First-principles data

According to r²SCAN, from the Fermi surface, Rb2Au3In (space group Pmma) has a mean plasma frequency of 2.01 eV. At the r²SCAN+rVV10, from the Fermi surface level, KW3Te3 (space group P63/m, #176) shows a mean plasma frequency of 1.71 eV. At the r²SCAN+rVV10, from the Fermi surface level, MgSb2 (space group Immm, #71) shows a mean plasma frequency of 5.41 eV. According to r²SCAN+rVV10, from the Fermi surface, Y5AsTe4 (space group I4/mmm, #139) has a mean plasma frequency of 3.72 eV. At the r²SCAN, from the Fermi surface level, Zr4CuAl (space group I422, #97) shows a mean plasma frequency of 2.22 eV. At the r²SCAN, from the Fermi surface level, Sc3HfN4 (space group P63/mmc) shows a mean plasma frequency of 2.63 eV. According to r²SCAN, from the Fermi surface, Heusler LiPd2Ga has a mean plasma frequency of 6.98 eV. According to r²SCAN, from the Fermi surface, ScGe3 (space group Pm-3m, #221) has a mean plasma frequency of 8.58 eV.